First-principles data

When La4Al2O [I4/mmm] is calculated with r²SCAN, the unit cell volume is 404.7 Å³ and the number of atoms in the cell is 14.
We ran r²SCAN on Ca₅Sn₃O [I4/mcm, no. 140] and found that its unit-cell volume is 1012 Å³, its number of atoms in the cell is 36 and its volume per atom is 28.12 Å³.
When Fr₂NaGaF₆ [Fm3̄m, no. 225] is calculated with PBEsol, the unit cell volume (Z = 4) is 680.6 Å³.
We ran SOGGA11 on Fe₂CoSi [I4̄m2, no. 119] and found that its conventional cell volume (Z = 2) is 91.80 Å³.
When Ag₃BiSe₄ [I4̄2m, no. 121] is calculated with r²SCAN, the volume of the conventional unit cell (Z = 2) is 452.3 Å³.
We ran MACE-MPA-0 (machine-learned potential) on lithium niobite [R3m, no. 160] and found that its cell volume (hexagonal axes) is 122.0 Å³ and its number of atoms in the cell is 12.
We ran r²SCAN on SrCu₂RhN₃ [Pm, no. 6] and found that its conventional cell volume is 347.8 Å³, its number of formula units Z is 3 and its volume per atom is 16.56 Å³.
When Tl3AsSe3 [R3m] is calculated with PBEsol, the conventional cell volume (hexagonal axes) is 584.1 Å³ and the number of formula units Z is 3.
When Nb₂Mo₂MnBeAlSi [Ima2, no. 46] is calculated with r²SCAN, the conventional cell volume is 462.4 Å³, the number of atoms in the cell is 32 and the volume per atom is 14.45 Å³.
We ran r²SCAN on Zr₂TcRh [Fm3̄m, no. 225] and found that its cell volume (16 atoms) is 281.1 Å³.
When Bi₂CdZnO₆ [R3, no. 146] is calculated with vdW-DF3-opt2, the unit-cell volume (hexagonal axes, 30 atoms) is 415.2 Å³.
When sulvanite copper tantalum sulfide is calculated with PBE, the unit cell volume (Z = 1) is 171.2 Å³.